Calculations on Cd3MgGe8 [R-3m, rhombohedral] with MACE-MPA-0 (machine-learned potential) yield a unit cell volume (hexagonal axes) of 809.6 Å³, a number of formula units Z of 3 and a volume per atom of 22.49 Å³.
Calculations on InAlGa2O6 [Cm, monoclinic] with SevenNet-l3i5 (machine-learned potential) yield a unit-cell volume of 232.1 Å³ and a number of formula units Z of 2.
With PET-MAD-S 1.6 (machine-learned potential), we obtain for Al3Ca2 [Fdd2, orthorhombic] a unit cell volume (Z = 8) of 982.8 Å³.
Calculations on Ga3Ni2Ge [Fd-3m, cubic] with GGA-PBE yield a cell volume V of 1419 Å³, a number of atoms in the cell of 96 and a volume per atom of 14.78 Å³.
With MACE-MPA-0 (machine-learned potential), we obtain for Zr2FeRh [Fm-3m] a unit cell volume of 276.9 Å³, a number of formula units Z of 4 and a volume per atom of 17.31 Å³.
With mBEEF, we obtain for Ni2PdCu3P6 [R-3] a unit-cell volume (hexagonal axes, 36 atoms) of 496.1 Å³.
With GGA-PBEsol, we obtain for ZnMgGe2O6 [R3, rhombohedral] a unit-cell volume (hexagonal axes) of 295.9 Å³, a number of atoms in the cell of 30 and a volume per atom of 9.864 Å³.
With HSE, we obtain for Ru3Pd4 [C2/m] a cell volume (14 atoms) of 197.5 Å³ and a volume per atom of 14.11 Å³.
With HISS, we obtain for Ta3Ti3In2 [I4mm] a volume of the conventional unit cell (16 atoms) of 291.8 Å³.
Calculations on CaZnTi4O8 [Amm2] with r²SCAN yield a unit-cell volume (28 atoms) of 286.9 Å³.
Calculations on CuAuAgIn [F-43m] with GGA-PBEsol yield a volume of the conventional unit cell of 264.7 Å³ and a number of atoms in the cell of 16.
With r²SCAN+rVV10, we obtain for MoTeSe [R3m, rhombohedral] a volume of the unit cell (hexagonal axes) of 206.8 Å³ and a number of atoms in the cell of 9.
With r²SCAN+SOC, we obtain for Ti2HfScSb2 [I4mm, tetragonal] a unit-cell volume of 245.3 Å³ and a number of formula units Z of 2.
With PW91, we obtain for Na2S [P6_3/mmc, hexagonal] a unit-cell volume of 125.7 Å³ and a number of atoms in the cell of 6.
With GGA-PBEsol, we obtain for Au2ZnSiO4 [I-4] a conventional cell volume (Z = 2) of 207.4 Å³.
Calculations on Ti2BS [P-3m1, trigonal] with GGA-PBE yield a unit cell volume (Z = 1) of 54.32 Å³ and a volume per atom of 13.58 Å³.